Calculated properties

We ran DFT-r2SCAN on CoAl on top of 4H-SiC (0001) and found that its interface energy per unit area is 1.64 J/m^2.
We ran DFT-r2SCAN on In3 Y2 Zn3 (#47) and found that its Im ε_inter at ħω = 0.5 eV is 31, its Im ε_inter at ħω = 0.75 eV is 26, its Im ε_inter at ħω = 1 eV is 27, its Im ε_inter at ħω = 1.25 eV is 31, its Im ε_inter at ħω = 1.5 eV is 40 and its Im ε_inter at ħω = 2 eV is 31.
When TaRhSn (F-43m) is calculated with DFT-HSE06, the calculated band gap is 1.63 eV.
When K2SrSnTe4 (I-42m) (+0.75% uniaxial strain along [100]) is calculated with DFT-HSE06, the calculated band gap is 1.75 eV.